With r²SCAN, we obtain for La3BiO4 (P4/mmm) an optical transmission window width above the lowest-energy plasmon of 1.89 eV, a C* of 35, a L* of 47, a CIE a* of 26, a CIELAB b* of 24 and a lowest of the three principal plasma energies of 0.18 eV.